Computed values

At the PET-OMat-S+D3(BJ) (machine-learned potential) level, Cd2Hg2Se2TeS (P1, #1) shows a lowest zone-center optical phonon frequency (negative if imaginary) of 17.72 1/cm.